{"compound": "Ag5Al3", "space_group": "P3m1", "method": "EAM (force field)", "unit cell volume (Z = 1) [Å³]": 135.4, "volume per atom [Å³]": 16.93}
{"compound": "CeMnH4", "space_group": "Cmcm, #63", "method": "DFT-r2SCAN", "volume of the unit cell [Å³]": 221.0, "number of formula units Z": 4, "volume per atom [Å³]": 9.210}
{"compound": "NbCo3Al2", "space_group": "P4/mmm", "method": "SevenNet-0 (machine-learned potential)", "volume of the unit cell (6 atoms) [Å³]": 76.06, "volume per atom [Å³]": 12.68}
{"compound": "HfSnO4", "space_group": "C2/m, #12", "method": "SevenNet-0 (machine-learned potential)", "cell volume (24 atoms) [Å³]": 340.9, "volume per atom [Å³]": 14.20}